ZrCd2Sb (I-4m2) by GGA-PBEsol -> volume per atom 21 Å³/atom
Y2NiZnSi2 (P-6m2), spin-orbit: if heavy by r²SCAN -> ρ(300 K) for 8 nm × 8 nm wire (r2SCAN, SOC-corrected where applicable) 51.9 uOhm cm
MgZrMoO6 (P42nm) by r2SCAN shifted to the HSE06 gap -> threshold energy for direct absorption of 1 per micrometer 3.48 eV, calculated E_onset − Eg 0.45 eV, threshold energy for direct absorption of 10 per micrometer 3.62 eV, direct optical absorption coefficient α at λ = 589 nm 0.00 per μm, ideal PCE at 0.5 μm absorber thickness (direct transitions only) 1.5 %
HfZr3CN3 (Pm-3m) by r²SCAN -> lightness in the CIE L*a*b* color space 90, color coordinate a* -10, CIELAB b* (+ yellow, − blue) 66, CIELAB chroma C* 67
Ba3In2PuO9 (P-3m1) by r2SCAN+U -> indium electric field gradient (Vzz) 1.72 ×10²¹ V/m², asymmetry parameter of the electric field gradient at In 0.03, magnitude of e²qQ/h at the In site 32.1 MHz, In NQR frequency ν_NQR (highest line) 5.35 MHz
AlSiS3 (P-31m) by r2SCAN+rVV10 -> Al phonon band center 261 cm⁻¹, Si phonon band center 404 cm⁻¹, S phonon band center 266 cm⁻¹
C14H18N4O3 (P-1) by r²SCAN -> r2SCAN gap without SOC 3.50 eV
In2TeO6 (P321), at 600 K by r²SCAN -> κL ∥ a (within one 100 nm grain) 2.8 W m-1 K-1, phonon thermal conductivity in the b direction inside one 100 nm grain 2.8 W m-1 K-1, κL ∥ c (within one 100 nm grain) 3.1 W m-1 K-1
a-Y0.9Ti0.1O1.55 deposited on 4H-SiC by r²SCAN (remark: a learned potential made the glass) -> gate dielectric density 4.895 g/cm^3, ε_inf (insulator) 3.899
La6AuAs5 (C2/m) by r2SCAN+rVV10 -> C46 18.4 GPa
Zr2FeZn (P4/mmm) by r²SCAN -> Zr 4d contribution to N(EF) in states per eV per Zr atom 0.55, Fe 3d contribution to N(EF) in states per eV per Fe atom 0.64, Zn 3d contribution to N(EF) in states per eV per Zn atom 0.013
InPb2I5 (Fmmm), neutral iodine antisite on the lead site (site 2 of 2), 32-atom cell, from the pure elements by r²SCAN (remark: doubtful: the cell's symmetry or starting geometry may have kept it from a lower structure) -> E_form 3.3 eV
geminite (CuHAsO4·H2O) by r2SCAN+U+rVV10 -> Neel temperature 5.9 K, mean-field estimate of the ordering temperature 56 K, paramagnetic Curie temperature θp -41 K
CaAuSi (P-6m2) by r²SCAN -> C11 162 GPa, C12 68.6 GPa, C13 55.0 GPa, C33 55.8 GPa, C44 33.8 GPa
BaMgCu2 (R-3m), gallium dopant on a magnesium site, 1 in 8 by r²SCAN -> unit cell dimension a 4.501 Å, unit-cell parameter c 16.80 Å, average distance from the dopant site to its 6 nearest neighbors 2.525 Å, volume change per atom -1.105 %
Ba2CeUS6 (P21/c) by HSE -> calculated minimum direct band gap 2.27 eV